Computed values

## trigonal HfVTi3S10 (#156)
PBEsol+DMFT results
Sommerfeld coefficient γ: 29.99 mJ/(mol K²)

## trigonal NiSe (#164), 2D sheet, 2L
PBEsol+DMFT results
Sommerfeld coefficient γ: 5.444 mJ/(mol K²)

## tetragonal WRu2Ni (#123)
PBEsol+DMFT results
Sommerfeld coefficient γ: 6.620 mJ/(mol K²)

## Ti2FeIr2PdTl2 (P-4m2)
PBEsol+DMFT results
Sommerfeld coefficient γ: 10.920 mJ/(mol K²)

## orthorhombic NbPdSi (#62), ε_[100] = +2%, uniaxial
PBEsol+DMFT results
Sommerfeld coefficient γ: 4.572 mJ/(mol K²)

## cubic TiFe4Pd (#216)
PBEsol+DMFT results
Sommerfeld coefficient γ: 175.38 mJ/(mol K²)

## tetragonal Ru5Pt4 (#139), ε_[110] = +2%, uniaxial
PBEsol+DMFT results
Sommerfeld coefficient γ: 21.951 mJ/(mol K²)

## tetragonal VNi5As (#123)
PBEsol+DMFT results
Sommerfeld coefficient γ: 32.767 mJ/(mol K²)